compound, symmetry, method, result
Ag2Fe2ZrO5, P1, r2SCAN+U, mean atomic volume 12.7 Å3/atom
barium vanadium sulfide (BaVS3), #9, r2SCAN and HSE06, highest infrared-active longitudinal optical mode frequency 498 cm-1
AgPdS4, #13, DFT (r2SCAN), g(EF) 0.63 per eV per atom
cesium tetrachloromercurate (Cs2HgCl4), #62, "r2SCAN+rVV10, corrected for spin-orbit coupling", formation energy -1.73 eV/atom